Computed values

We ran r2SCAN meta-GGA on Cs2PbCdO4 (I-4) and found that its m_e* (DOS) is 0.42 m0, its 300 K effective density of conduction-band states N_C is 6.7e+18 cm⁻³, its spacing of the two lowest CBs is 3.82 eV, its hole mass is 2.4 m0, its density-of-states mass m_d* for holes is 2.2 m0 and its valence-band effective DOS at room temperature is 8.4e+19 cm⁻³.